First-principles data

DFT-HSE06 gives a random alloy of Cu2HgSiSe2S2 (Pmn21) a calculated gap bowing of 0.13 eV. GFN1-xTB (tight binding) gives SnGe7 (R3) a density of states within about 0.2 eV of the Fermi level of 0.361 states/eV per atom. r2SCAN+rVV10 predicts that ordered Mg0.5Zn0.5Te (No. 8) has a bulk modulus of 44 GPa. r2SCAN + SOC predicts that electrons in CeHf3O8 (No. 1) (remark: The electrons are so heavy that they may hop rather than move in bands, which the calculation assumes) has a Seebeck coefficient at 600 K (doping 1e+18 per cm³) of -850 μV/K, a Seebeck coefficient at 600 K (doping 1e+19 per cm³) of -651 μV/K, a Seebeck coefficient at 600 K (doping 1e+20 per cm³) of -453 μV/K and a Seebeck coefficient at 600 K (doping 1e+21 per cm³) of -253 μV/K. r2SCAN + SOC predicts that Ca3AsBr3 (Pm-3m) has a undoped Seebeck coefficient (900 K) of -185 μV/K. DFT-r2SCAN gives BaGeSi (No. 62) a formation energy of -0.53 eV/atom. DFT-r2SCAN gives CrPt2Ni2 (No. 12) (remark: not the ground state) a lowest optical phonon at the zone centre (negative if imaginary) of 122.2 cm⁻¹. rev-vdW-DF2 predicts that CIF3 (Cmc21) (+0.75% biaxial strain in the (010) plane) has a calculated band gap of 3.13 eV. HSE06 + SOC predicts that holes in AlB2-type ZrB2 has a Seebeck coefficient at 600 K (doping 1e+18 per cm³) of -20 μV/K, a Seebeck coefficient at 600 K (doping 1e+19 per cm³) of -20 μV/K, a Seebeck coefficient at 600 K (doping 1e+20 per cm³) of -21 μV/K and a Seebeck coefficient at 600 K (doping 1e+21 per cm³) of -24 μV/K. r2SCAN+rVV10 gives trigonal Ti2O (01-11) on cubic HfN (100) a work of separation of 1.89 J/m², a shortest distance across of 2.15 Å and a contact potential of 1.44 eV. r2SCAN+rVV10 predicts that Y4NiTe2Se (No. 10) has a wavelength (dip in reflectance) of 690 nm and a reflectance (dip in reflectance) of 26 %. DFT-r2SCAN predicts that Sc5PtCu4 (No. 123) has a states at the Fermi level of 0.60 per eV per atom.